First-principles data

| Crystal | Symmetry | Theory | Result |
|---|---|---|---|
| PtSnSe | Pca2₁, #29 | DFT (PBE) | formation energy from the elements -0.56 eV/atom |
| CsGeIBr2 | Amm2 | r2SCAN+rVV10 | theoretical band-gap energy 0.84 eV |